Compound & Space group & Method & Result \\
\hline
FrLa₂AgS₄ & Cmcm & r2SCAN+rVV10 & field gradient Vzz (Fr) -7.69 ×10²¹ V/m²; field gradient's asymmetry (Fr) 0.73; field gradient Vzz (Ag) -4.32 ×10²¹ V/m²; field gradient's asymmetry (Ag) 0.18; field gradient Vzz (La) 3.84 ×10²¹ V/m²; field gradient's asymmetry (La) 0.12 \\
Ti4Ni2Al5 & P2/m & DFT-r2SCAN & field gradient Vzz (Ni) 4.56 ×10²¹ V/m²; field gradient's asymmetry (Ni) 0.71; quadrupole coupling size (Ni) 17.9 MHz; highest NQR line (Ni) 9.65 MHz \\
Ta₂NbRu & P4/mmm & DFT-r2SCAN & field gradient Vzz (Ta) 1.55 ×10²¹ V/m²; field gradient's asymmetry (Ta) 0.00; quadrupole coupling size (Ta) 119 MHz; highest NQR line (Ta) 25.4 MHz; field gradient Vzz (Nb) 9.94 ×10²¹ V/m²; field gradient's asymmetry (Nb) 0.00 \\
Ag₂MnSe₃ & C2/c & DFT-r2SCAN & field gradient Vzz (Ag) -2.58 ×10²¹ V/m²; field gradient's asymmetry (Ag) 0.77; field gradient Vzz (Mn) 0.85 ×10²¹ V/m²; field gradient's asymmetry (Mn) 0.97; quadrupole coupling size (Mn) 6.77 MHz; highest NQR line (Mn) 1.80 MHz \\
Eu2(CN2)F2 & P-3m1 & DFT-r2SCAN & field gradient Vzz (Eu) 7.55 ×10²¹ V/m²; field gradient's asymmetry (Eu) 0.00; quadrupole coupling size (Eu) 165 MHz; highest NQR line (Eu) 49.5 MHz; field gradient Vzz (C) -4.06 ×10²¹ V/m²; field gradient's asymmetry (C) 0.00 \\
YBi₂ & Pnma & r2SCAN+rVV10 & field gradient Vzz (Y) 1.68 ×10²¹ V/m²; field gradient's asymmetry (Y) 0.28 \\
Ra₂PaTiO₆ & Fm3̄m & DFT-r2SCAN & field gradient Vzz (Ra) -1.95 ×10²¹ V/m²; field gradient's asymmetry (Ra) 0.00; field gradient Vzz (Ti) 2.68 ×10²¹ V/m²; field gradient's asymmetry (Ti) 0.00; quadrupole coupling size (Ti) 16.0 MHz; highest NQR line (Ti) 3.43 MHz \\
LaNi9Si3 & C2/m & DFT-r2SCAN & field gradient Vzz (La) 3.31 ×10²¹ V/m²; field gradient's asymmetry (La) 0.80; quadrupole coupling size (La) 16.5 MHz; highest NQR line (La) 3.29 MHz \\
Sc₂Se & Pnma & DFT-r2SCAN & field gradient Vzz (Se) -5.08 ×10²¹ V/m²; field gradient's asymmetry (Se) 0.48 \\
VPd₆Tl & P4/mmm & DFT-r2SCAN & field gradient Vzz (V) -2.25 ×10²¹ V/m²; field gradient's asymmetry (V) 0.00; quadrupole coupling size (V) 2.83 MHz; highest NQR line (V) 0.605 MHz; field gradient Vzz (Tl) 6.63 ×10²¹ V/m²; field gradient's asymmetry (Tl) 0.00 \\
KLiNbBr₆ & C2/c & r2SCAN+rVV10 & field gradient Vzz (K) -0.44 ×10²¹ V/m²; field gradient's asymmetry (K) 0.71; quadrupole coupling size (K) 0.641 MHz; highest NQR line (K) 0.347 MHz; field gradient Vzz (Li) 0.011 ×10²¹ V/m²; field gradient's asymmetry (Li) 0.75 \\
HfPd₅ & C2/m & DFT-r2SCAN & field gradient Vzz (Hf) 6.13 ×10²¹ V/m²; field gradient's asymmetry (Hf) 0.38; quadrupole coupling size (Hf) 499 MHz; highest NQR line (Hf) 105 MHz \\
Sc2MgZn8 & Immm & DFT-r2SCAN & field gradient Vzz (Sc) 1.12 ×10²¹ V/m²; field gradient's asymmetry (Sc) 0.52; quadrupole coupling size (Sc) 5.97 MHz; highest NQR line (Sc) 1.24 MHz; field gradient Vzz (Mg) 0.69 ×10²¹ V/m²; field gradient's asymmetry (Mg) 0.43 \\
Ag₃RhF₆ & Fmmm & DFT-r2SCAN & field gradient Vzz (Rh) -1.85 ×10²¹ V/m²; field gradient's asymmetry (Rh) 0.47 \\
YBi₃O₆ & R3̄ & DFT-r2SCAN & field gradient Vzz (Bi) 37.9 ×10²¹ V/m²; field gradient's asymmetry (Bi) 0.92; quadrupole coupling size (Bi) 387 MHz; highest NQR line (Bi) 59.9 MHz \\
HfZrTiNi₄As₄ & Pm & DFT-r2SCAN & field gradient Vzz (Hf) -8.33 ×10²¹ V/m²; field gradient's asymmetry (Hf) 0.61; quadrupole coupling size (Hf) 679 MHz; highest NQR line (Hf) 140 MHz; field gradient Vzz (Zr) 5.55 ×10²¹ V/m²; field gradient's asymmetry (Zr) 1 \\
Li₂CaCeBr₈ & P1̄ & r2SCAN+rVV10 & field gradient Vzz (Li) 0.067 ×10²¹ V/m²; field gradient's asymmetry (Li) 0.62; quadrupole coupling size (Li) 0.065 MHz; highest NQR line (Li) 0.034 MHz; field gradient Vzz (Ca) -2.05 ×10²¹ V/m²; field gradient's asymmetry (Ca) 0.70 \\
Y₂IrSn₆ & Cmmm & DFT-r2SCAN & field gradient Vzz (Y) 1.22 ×10²¹ V/m²; field gradient's asymmetry (Y) 0.46 \\
Y₆As₅P & C2/m & DFT-r2SCAN & field gradient Vzz (P) 0.01 ×10²¹ V/m² \\
Y₃Pd₂Ge₄ & C2/m & DFT-r2SCAN & field gradient Vzz (Pd) 2.15 ×10²¹ V/m²; field gradient's asymmetry (Pd) 0.41; quadrupole coupling size (Pd) 34.2 MHz; highest NQR line (Pd) 9.95 MHz \\
KCrP₂O₇ & P2₁/c & r2SCAN+U & field gradient Vzz (K) -1.42 ×10²¹ V/m²; field gradient's asymmetry (K) 0.07; quadrupole coupling size (K) 2.07 MHz; highest NQR line (K) 1.04 MHz; field gradient Vzz (Cr) 0.46 ×10²¹ V/m²; field gradient's asymmetry (Cr) 0.78 \\
V₂NiPt₃ & Pmm2 & DFT-r2SCAN & field gradient Vzz (Ni) 1.28 ×10²¹ V/m²; field gradient's asymmetry (Ni) 0.77; quadrupole coupling size (Ni) 5.03 MHz; highest NQR line (Ni) 2.75 MHz \\
sodium monouranate & Cmmm & DFT-r2SCAN & field gradient Vzz (Na) -0.75 ×10²¹ V/m²; field gradient's asymmetry (Na) 0.98; quadrupole coupling size (Na) 1.88 MHz; highest NQR line (Na) 1.08 MHz; field gradient Vzz (U) -85.4 ×10²¹ V/m²; field gradient's asymmetry (U) 0.15 \\
KNaAl2O(AsO4)2 & Pnma & DFT-r2SCAN & field gradient Vzz (K) -2.93 ×10²¹ V/m²; field gradient's asymmetry (K) 0.14; quadrupole coupling size (K) 4.27 MHz; highest NQR line (K) 2.14 MHz; field gradient Vzz (Na) -1.22 ×10²¹ V/m²; field gradient's asymmetry (Na) 0.28 \\